First-principles data

At the r²SCAN level, Y5IrS4 (I4/mmm) shows an yttrium 4d occupation number per atom of 2.1, an iridium 5d occupation number per atom of 8.2, a mean energy of the filled iridium 5d states measured from the Fermi level of -2.60 eV, a sulfur 3p occupation number per atom of 4.7 and a mean energy of the filled sulfur 3p states measured from the Fermi level of -5.29 eV.